Computed values

crystal  symmetry  method  birefringence at 230 nm, if that lies below the direct gap  refractive index at 230 nm, if that lies below the direct gap
LiAlTiO<sub>4</sub>  P4<sub>1</sub>22  r2SCAN with independent particles and G0W0's gap, at 230 nm  0.028  2.32